Computed values

Zr2Fe2Ir2GaAl in P-4m2 by r²SCAN → cell volume (8 atoms) 123.4 Å³, volume per atom 15.42 Å³
CaMg6La in P-6m2 by r²SCAN → cell volume (Z = 1) 219.0 Å³
ZrTiSe4 in P2/m by LDA → cell volume 131.2 Å³, number of formula units Z 1
Mg2CdZnS4 in Cm by vdW-DF3-opt1 → cell volume (16 atoms) 356.6 Å³, volume per atom 22.29 Å³
Cd2SSe in Pmc2_1 by GGA-PBEsol → cell volume 211.8 Å³, number of formula units Z 2, volume per atom 26.48 Å³
Pd3Sn2Ge in Pnma by r²SCAN → cell volume (Z = 4) 441.1 Å³
3R-LaCuO2 by HSE06+D3 → cell volume (hexagonal axes, Z = 3) 211.1 Å³, volume per atom 17.59 Å³
YZrGa3 in Cmcm by r²SCAN → cell volume 402.4 Å³, number of formula units Z 4
KSbF6 in R-3 by r2SCAN+rVV10 → cell volume (hexagonal axes) 340.8 Å³, number of formula units Z 3, volume per atom 14.20 Å³
Ge5OSe4 in C2 by r2SCAN+rVV10 → cell volume (Z = 8) 1789 Å³, volume per atom 22.36 Å³
MoWRh3Co3 in P-4m2 by GGA-PBE → cell volume (8 atoms) 104.6 Å³
Ba3ZrRu2O9 in P6_3/mmc by r²SCAN → cell volume (Z = 2) 417.0 Å³
HfMn2As2 in I4/mmm by r²SCAN → cell volume 147.3 Å³, number of atoms in the cell 10, volume per atom 14.73 Å³
orthorhombic Ba2SiO4 in Pnma by r2SCAN0 → cell volume (Z = 4) 441.8 Å³, volume per atom 15.78 Å³
Mg2Ga2O5 in R3m by r²SCAN → cell volume (hexagonal axes, 27 atoms) 293.5 Å³
SnGeSi4N8 in I-4 by HSE → cell volume 296.1 Å³, number of atoms in the cell 28, volume per atom 10.58 Å³
Zn15Hf16RuO48 in P1 by HSE → cell volume 933.6 Å³, number of formula units Z 1, volume per atom 11.67 Å³
MgRuIrGa in F-43m by r2SCAN+SOC → cell volume 224.8 Å³, number of formula units Z 4
RbNa2CrF8 in P-1 by r2SCAN+U → cell volume (12 atoms) 169.8 Å³
SrAl2ZrO6 in P4/mmm by GGA-PBEsol → cell volume (10 atoms) 99.86 Å³
SrAl4O7 in C2/c by r²SCAN → cell volume (Z = 4) 628.3 Å³
Ca3BaS in Pm-3m by GGA-PBE → cell volume (5 atoms) 195.4 Å³
LaMg4Si2 in P4_2/mnm by r²SCAN → cell volume (Z = 2) 305.6 Å³
Hf2TeSH2Br2 in Pm by SevenNet-l3i5+D3(BJ) (machine-learned potential) → cell volume 149.3 Å³, number of atoms in the cell 8, volume per atom 18.67 Å³